Calculations on Mn3FePd6 in Cm with r2SCAN yield a net magnetization of 0.00 Bohr magnetons per atom.
With r2SCAN+rVV10, we obtain for triclinic Ca2La2MgTi3O12 in No. 2 a net magnetization of 0.00 Bohr magnetons per atom.
Calculations on orthorhombic SrCa2O3 in No. 71 with r2SCAN yield a net magnetization of 0.00 Bohr magnetons per atom.
Calculations on cubic ScCoIn2 in No. 225 with r2SCAN yield a net magnetization of 0.00 Bohr magnetons per atom.
With LDA, we obtain for cubic Mn6InGaC2 in No. 225 (+2% [001] uniaxial strain) a net magnetization of 1.29 Bohr magnetons per atom.
With r2SCAN+U, we obtain for triclinic Rb2CoTe3O12 in No. 2 a net magnetization of 0.00 Bohr magnetons per atom.
With HSEsol, we obtain for tetragonal Ag4Zn7BeIn4Te16 in No. 82 a net magnetization of 0.00 Bohr magnetons per atom.
Calculations on orthorhombic W3Fe in No. 65 with r2SCAN yield a net magnetization of 0.00 Bohr magnetons per atom.
Calculations on Rb3AuO in Pnma with r2SCAN yield a net magnetization of 0.00 Bohr magnetons per atom.
With EV93, we obtain for FeCoAl in P63/mmc a net magnetization of 1.09 Bohr magnetons per atom.
With HSE06, we obtain for trigonal ZnTiN2 in No. 156 a net magnetization of 0.00 Bohr magnetons per atom.
With r2SCAN, we obtain for tetragonal HfNbMn2 in No. 139 a net magnetization of 0.00 Bohr magnetons per atom.
Calculations on cubic Cs2AgGdCl6 in No. 225 with r2SCAN+rVV10 yield a net magnetization of 0.70 Bohr magnetons per atom.
Calculations on triclinic CaMn2(P2O7)2 in No. 1 with r2SCAN+U yield a net magnetization of 0.38 Bohr magnetons per atom.
Calculations on tetragonal Fe4Al3Si in No. 123 with r2SCAN yield a net magnetization of 0.00 Bohr magnetons per atom.
With r2SCAN+U, we obtain for AgFe(SO4)2 in C2/m a net magnetization of 0.00 Bohr magnetons per atom.